{"formula": "Rb3K2PuO6", "sg": "No. 12", "xc": "r2SCAN+U", "5f orbital population per Pu atom (occupied states)": 4.7, "DOS-weighted average of E − E_VBM over occupied Pu 5f states [eV]": -1.41, "2p orbital population per O atom (occupied states)": 4.8, "DOS-weighted average of E − E_VBM over occupied O 2p states [eV]": -1.32}
{"formula": "ScCr2HfS6", "sg": "No. 146", "xc": "r²SCAN", "heat of formation [eV per atom]": -1.5}
{"formula": "glaserite-type Cs3NaMo2O8", "xc": "r²SCAN", "rigidity modulus [GPa]": 12.4, "E-modulus [GPa]": 32.3, "Poisson's ratio": 0.30, "ρ [g/cm^3]": 4.30, "bulk modulus −V(∂P/∂V) [GPa]": 26.9, "Ranganathan–Ostoja-Starzewski anisotropy index": 1.6}
{"formula": "ScPdZn", "sg": "No. 107", "xc": "r²SCAN", "bare conduction-electron plasma energy Ep [eV]": 3.99, "minimum Drude plasma frequency over polarization directions [eV]": 2.83, "lowest bulk plasmon energy [eV]": 12.27, "threshold photon energy ħω_ib for interband absorption [eV]": 0.37, "total solar absorptance of an opaque surface [%]": 52, "visible light transmittance of a 10 nm film [%]": 29}
{"formula": "palladium diphosphide", "sg": "No. 15", "xc": "r²SCAN", "Fröhlich coupling constant α for electrons": 0.043, "polaron binding energy E_pol (electron) [meV]": 1.3, "effective mass of the electron polaron [m0]": 0.19, "hole Fröhlich parameter αh": 0.075, "Eb (hole polaron) [meV]": 2.4, "average LO phonon energy [meV]": 31}
{"formula": "Co2AlGe2", "case": "thin (0001)-oriented layer, about 9 Å thick (on the ordered crystal's own axes), with Si for the outermost Ge", "xc": "HSE06", "remark": "doubtful", "vacuum work function [eV]": 5.1}
{"formula": "Na4Mn2Sc3RhO10", "sg": "No. 164", "xc": "r²SCAN", "remark": "the magnetic order is undecided", "largest atomic magnetic moment [Bohr magnetons]": 3.51, "magnetisation μ0M [T]": 0.36, "absolute value of the spin polarization at EF [%]": 85, "magnetic energy difference ΔE = E_other − EFM (lowest-energy other order) [meV per magnetic atom]": 0.0}
{"formula": "TlCuHfSe3", "sg": "No. 63", "xc": "HSE06 + SOC", "undoped Seebeck coefficient at 600 K in the density-of-states scattering model [μV K⁻¹]": 666, "undoped Seebeck coefficient at 900 K in the density-of-states scattering model [μV K⁻¹]": 464}
{"formula": "BaCuP", "sg": "No. 187", "xc": "HSE06", "theoretical bandgap [eV]": 0.6}
{"formula": "chalcopyrite CuAlTe2 (110) with a tetragonal CdSnP2 (110) overlayer", "xc": "r2SCAN+rVV10", "reversible work per unit area to separate the interface into two free surfaces [J/m2]": 1.39, "min. cross-interface atomic distance [Å]": 2.22, "interfacial dipole [eV]": 0.07}
{"formula": "Zr4ON", "sg": "I41md", "case": "(100) surface, ending in Zr over Zr2ON", "xc": "r²SCAN", "Δz of surface Zr (positive away from the slab center) [Å]": -0.18}
{"formula": "TaCo2Al", "sg": "No. 225", "case": "(110) surface, 4.2 Å film", "xc": "LDA", "DOS near EF (about ±0.2 eV) [states/eV per atom]": 1.131, "largest local magnetic moment (spin contribution) [Bohr magnetons]": 0.001}